We ran r2SCAN+rVV10 on AuCs3Te2 (space group Ibam, orthorhombic) and found that its V/N is 51.7 Å^3/atom. We ran HSE on BaGe2S5 (space group Fd-3m, cubic) and found that its computed VBM–CBM gap is 3.36 eV. We ran r²SCAN on BaO8Re2 (space group R3, rhombohedral) and found that its volumetric mass density is 3.86 g cm⁻³ and its cohesive energy per atom is 5.78 eV per atom. Measurements on BaO8Re2 (phase not stated) find a density of 5.91 g/cm³. We ran GGA-PBE on Co4HfMg (space group F-43m, cubic) (no spin) and found that its volumetric mass density is 9.33 g cm⁻³, its cohesive energy per atom is 4.88 eV per atom and its DOS at the Fermi level is 1.20 per eV per atom. When CaF7LaPb (space group Imm2, orthorhombic) is calculated with PET-MAD, the isochore slope dP/dT at room temperature computed with a machine-learned force field is 7.19 MPa/K. We ran GW (G0W0 from PBEsol) on Ti2Pt2GeSi (space group P-4m2) (+6.75% shear strain between [001] and [110]) and found that its computed VBM–CBM gap is 0.95 eV. We ran r2SCAN+rVV10 on AgSe2Y (space group P-42_1m, tetragonal) and found that its ΔE_f is -1.43 eV per atom. We ran PBEsol with the coupling to phonons on AlBrLa (space group P-3m1, trigonal) and found that its electronic specific heat coefficient γ is 4.21 mJ/(mol K²). When CaClPZn (space group P6_3mc, hexagonal) is calculated with HSE, the computed E_g^dir is 3.17 eV. When LiInGa (space group Pmma) (wavelength: 250, thickness: 10) is calculated with GGA-PBEsol, the b* (yellowness/blueness) is -1, the metric chroma (C*) is 2, the solar absorption efficiency of a flat surface is 26 %, the light transmittance τ_v of a layer of thickness 10 nm under daylight illumination is 10 %, the width of the energy window where the principal components of Re ε differ in sign is 0.00 eV and the 250 nm reflectivity contrast between light polarizations is 2 points. When AlBe2N4V (space group Pc, monoclinic) is calculated with r²SCAN, the volumetric mass density is 3.47 g cm⁻³, the energy relative to competing phases is 32 meV per atom and the cohesive energy per atom is 5.60 eV per atom. When MnNiSi (space group P-62m) is calculated with r2SCAN+rVV10 (remark: the magnetic order is undecided), the net spin moment is 1.09 μ_B/atom. In experiments on MnNiSi (Pnma), the saturation moment per atom is 0.773 μB (300 K, at 20 kOe).